Crystal & Space group & Theory & Remark & Result \\
\hline
RePN4 & R-3m & r2SCAN+rVV10 & - & conventional cell volume (hexagonal axes) 605.2 Å³; number of atoms in the cell 36 \\
NaIrSi3 & I4mm & SevenNet-0 (machine-learned potential) & doubtful: it relaxed to a cell whose proportions differ from the given one's by over 8% & conventional cell volume 172.9 Å³; number of atoms in the cell 10; volume per atom 17.29 Å³ \\
HfSiC2 & P3m1 & MACE-MPA-0 (machine-learned potential) & - & conventional cell volume (8 atoms) 105.6 Å³ \\
YAl & Pm-3m & DFT-PBEsol & - & conventional cell volume 45.23 Å³; number of formula units Z 1; volume per atom 22.61 Å³ \\
PbRuO3 & Imma & DFT-r2SCAN & - & conventional cell volume (Z = 4) 247.4 Å³; volume per atom 12.37 Å³ \\
Pd2InGa & P4/mmm & DFT-r2SCAN & - & conventional cell volume 64.00 Å³; number of formula units Z 1 \\
Rh2MnSe6 & P-1 & MACE-MPA-0 (machine-learned potential) & - & conventional cell volume 178.0 Å³; number of atoms in the cell 9; volume per atom 19.78 Å³ \\
Ti2GaC MAX phase & - & DFT-PBEsol & - & conventional cell volume (8 atoms) 106.7 Å³; volume per atom 13.34 Å³ \\